Calculated properties

Formula & Space group & Theory & Phonon energy below which half of the resistivity at 77 K lies [meV] \\
\hline
Ir2P & Fm-3m & PBEsol with spin–orbit coupling & 14 \\